Computed values

compound	symmetry	functional	remark	result
Pt8SbP2	C2/m	optPBE-vdW	-	cell volume V (22 atoms) 369.1 Å³
YReNSeF2	C2/m	r2SCAN+rVV10	-	unit cell volume (Z = 16) 1599 Å³
LiRuIrSi (lithium ruthenium iridium silicide)	F-43m	r2SCAN	-	unit-cell volume 191.5 Å³; number of atoms in the cell 16; volume per atom 11.97 Å³
Zr2Nb2CB3	Cmmm	MACE-MPA-0 (machine-learned potential)	-	volume of the conventional unit cell 210.6 Å³; number of atoms in the cell 16
Sr4GeBr4	P-43m	PBEsol	-	unit-cell volume 357.5 Å³; number of atoms in the cell 9
B24SbAs23	P31m	r2SCAN+rVV10	-	cell volume V 660.5 Å³; number of atoms in the cell 48
SnSi3CGe3	Cm	GFN1-xTB (tight binding)	-	unit cell volume (16 atoms) 322.1 Å³
CTe2	Pbcn	MACE-MPA-0+D3(BJ) (machine-learned potential)	doubtful: it relaxed to a cell whose proportions differ from the given one's by over 8%	unit-cell volume 396.5 Å³; number of atoms in the cell 12